DFT results

rVV10 predicts that CaAgSCl in R-3m has a ΔHf of -1.59 eV per atom.
r²SCAN gives the zirconium tungsten oxide ZrW2O8 in Pmn21 a ΔHf of -2.66 eV per atom.
r²SCAN predicts that the sodium calcium titanium phosphide Na4Ca2TiP4 in Cc has a ΔHf of -0.97 eV per atom.
r2SCAN+rVV10 predicts that L21 Ni2NbSn has a ΔHf of -0.22 eV per atom.
r²SCAN gives IrCu3 intermetallic in P-6m2 a ΔHf of 0.08 eV per atom.
r²SCAN gives Cs3Cr2O8H in C2/m a ΔHf of -2.00 eV per atom.
GGA-PBEsol gives CaTiAu2Ge in I-4m2 a ΔHf of -0.52 eV per atom.
r²SCAN gives TiAgAu4 intermetallic in Pmmm a ΔHf of -0.23 eV per atom.
GGA-PBEsol gives NbNi6Ga in P-6m2 a ΔHf of -0.29 eV per atom.
r²SCAN gives MoSeS in P-6m2 a ΔHf of -0.85 eV per atom.
r²SCAN predicts that W3Cr5 intermetallic in Amm2 has a ΔHf of 0.16 eV per atom.
r²SCAN predicts that NaCa2AgBr6 in R3 has a ΔHf of -1.93 eV per atom.